When Sr3PtIn3Sn2 (P-62m) (-1% [0001] uniaxial strain) is calculated with PET-OMat-S (machine-learned potential), the volume per atom is 29 A^3/atom. We ran rev-vdW-DF2 on Pd3TeSe3 (R3m) and found that its net magnetization is 0.0 Bohr magnetons per atom.